{"formula": "gupeiite (Fe3Si)", "case": "ε = -3.6% along [110], all other strain components zero", "xc": "DFT-r2SCAN", "lowest ω_opt(Γ) (< 0 if imaginary) [1/cm]": 255.0}
{"formula": "SrCaSn(PO4)2", "sg": "P2_1/m", "xc": "DFT-r2SCAN", "shortest P–O distance [angstrom]": 1.52, "shortest Sn–O distance [angstrom]": 2.12, "shortest Ca–O distance [angstrom]": 2.32, "shortest Sr–O distance [angstrom]": 2.55}
{"formula": "Sc2PdIn", "sg": "P4/mmm", "xc": "DFT-r2SCAN", "mean net atomic charge of Sc from Bader analysis [e]": 1.51, "mean net atomic charge of Pd from Bader analysis [e]": -1.72, "mean net atomic charge of In from Bader analysis [e]": -1.30}
{"formula": "SrHf4(PO4)6", "sg": "R-3", "xc": "DFT-r2SCAN", "principal component of the electric field gradient at the strontium site [×10²¹ V/m²]": -11.9, "asymmetry parameter of the electric field gradient at Sr": 0.00, "Sr quadrupolar coupling constant CQ (absolute value) [MHz]": 87.5, "highest Sr NQR frequency [MHz]": 14.6, "principal component of the electric field gradient at the phosphorus site [×10²¹ V/m²]": 0.84, "asymmetry parameter of the electric field gradient at P": 0.83}
{"formula": "ScTaSi2O8", "sg": "I-4m2", "case": "absolute temperature 300 K", "xc": "DFT-r2SCAN", "a-axis lattice thermal conductivity [W/m-K]": 15, "κ_lat (b axis) [W/m-K]": 15, "κL,c [W/m-K]": 17}
{"formula": "RbBeH3", "sg": "P2_1/c", "xc": "DFT-r2SCAN", "mean net atomic charge of Rb from Bader analysis [e]": 0.84, "mean net atomic charge of Be from Bader analysis [e]": 1.63, "mean net atomic charge of H from Bader analysis [e]": -0.82}
{"formula": "Cu6CoF12", "sg": "P-1", "xc": "r²SCAN+U", "shear modulus G [GPa]": 24.2, "Young modulus [GPa]": 65.7, "Poisson ratio": 0.36, "density [g/cc]": 5.01, "inverse volume compressibility [GPa]": 75.2, "universal anisotropy index A^U": 1.2}
{"formula": "BaSn2O2(OH)2", "sg": "P2_1/m", "case": "(100) face, O-terminated, with H beneath, from the bulk band edges", "xc": "DFT-HSE06", "conduction band minimum below the vacuum level [eV]": 3.01}
{"formula": "Ba3In2P4", "sg": "C2/c", "case": "at 300 K", "xc": "r²SCAN+rVV10", "wavenumber below which vibrational modes carry 50% of the heat current [1/cm]": 30, "wavenumber below which vibrational modes carry 90% of the heat current [1/cm]": 89}
{"formula": "Y6C2NS3", "sg": "C2/m", "xc": "DFT-r2SCAN", "reflectivity for light of wavelength 450 nm [%]": 25, "reflectivity for light of wavelength 550 nm [%]": 27, "reflectivity for light of wavelength 633 nm [%]": 27, "reflectivity for light of wavelength 650 nm [%]": 27}
{"formula": "Sr2LaY", "sg": "P4mm", "xc": "DFT-r2SCAN", "La 5d orbital occupancy per atom": 2.5, "occupied La 5d band center relative to the Fermi level [eV]": -0.75, "La 4f orbital occupancy per atom": 0.1, "occupied La 4f band center relative to the Fermi level [eV]": -0.57, "Y 4d orbital occupancy per atom": 1.9, "occupied Y 4d band center relative to the Fermi level [eV]": -0.73}
{"formula": "Sn15CH64", "sg": "P1", "case": "(10-2) face", "xc": "r²SCAN+rVV10", "E_surf [J m-2]": 0.09}
{"formula": "Zn4P6N12S", "sg": "I-43m", "case": "N on S's site", "xc": "r²SCAN with HSE06 band edges", "acceptor ionization energy (−1/0) [eV]": 1.34, "(−1/0) level's depth below the conduction band minimum [eV]": 4.48}
{"formula": "Pt3S2", "sg": "R32", "xc": "DFT-PBEsol", "average volume per atom [Å^3/atom]": 16.8}
{"formula": "Cu2SnSe2S", "sg": "Cmc2_1", "xc": "DFT-r2SCAN", "bulk elastic modulus [GPa]": 66}
{"formula": "YRu2Si2", "sg": "I4/mmm", "case": "(101) face, Si-terminated, with Ru beneath", "xc": "DFT-r2SCAN", "work function φ [eV]": 4.75}